DFT results

Formula & Symmetry & Functional & Computed band-gap energy [eV] \\
\hline
C12H16Br2MnN8 & C2/c & r2SCAN+rVV10 & 2.6 \\